{"formula": "CeMgPd", "sg": "No. 189", "xc": "r²SCAN", "ρ [g/cm3]": 6.44}